Simulation summary

When the (221) surface of L12 TiIr3 [Pm-3m] is calculated with r2SCAN meta-GGA, the surface energy is 2.98 J/m².
When the (110) surface of rock-salt LaTe [Fm-3m] (9.0 Å film) is calculated with DFT (PBEsol), the surface energy is 0.82 J/m².
When a (1 0 1) slab of intermetallic ZrGa3 [I4/mmm] (another termination) is calculated with r2SCAN meta-GGA, the surface energy is 1.41 J/m².
When a (10-10) slab of intermetallic ThPt5 [P6/mmm] is calculated with r2SCAN+rVV10, the surface energy is 1.99 J/m².